| formula | symmetry | functional | real part of the relative permittivity at 633 nm | Im(ε) at 633 nm |
|---|---|---|---|---|
| CuIr5S8 | F-43m | r2SCAN | 8.1 | 9.2 |
| Nb6SnTe | Pm-3 | r2SCAN | 7.4 | 29 |
| SrCa2LaPt | P4/mmm | r2SCAN | -5.6 | 10 |
| Y4AgSeS2 | P2/m | r2SCAN | -2.7 | 12 |
| NbNiAs | Pnma | r2SCAN | 5.6 | 21 |
| YPtAg2 | I4/mmm | r2SCAN | 9.6 | 17 |
| Sc4IrPd2Sn | R-3m | r2SCAN | -2.0 | 11 |
| TiPdSb | F-43m | r2SCAN | 17 | 14 |
| Y2RuAlC | P4/mmm | r2SCAN | 1.9 | 20 |
| NbMn4In | F-43m | r2SCAN | -5.5 | 31 |
| Sc3Ni4B4C3 | I4/mmm | r2SCAN | 3.9 | 19 |
| Ca4PtGa3 | Pmm2 | r2SCAN | -4.9 | 13 |
| Hf2ZrNiIr2Al3 | Amm2 | r2SCAN | 4.7 | 21 |
| CoIr | C2/m | r2SCAN | -7.9 | 39 |
| ErNiB4 | Pbam | r2SCAN | 3.1 | 12 |
| Gd2FeCoSi2 | P-4m2 | r2SCAN | -0.39 | 14 |
| YZr2Rh | P4mm | r2SCAN | -6.1 | 21 |
| Rh2TiGa | I4/mmm | r2SCAN | 16 | 23 |
| CaTi2Ir2 | I4/mmm | r2SCAN | 3.3 | 14 |
| YMo2Ga2 | I4/mmm | r2SCAN | 9.0 | 27 |
| W6AlSi | Pm-3 | r2SCAN | 12 | 28 |
| LaScRuGe2 | I-4m2 | r2SCAN | 5.6 | 20 |
| BaPt5Sn3 | Cmcm | r2SCAN | -2.7 | 17 |
| LaNiAl4 | Pmma | r2SCAN | 1.1 | 31 |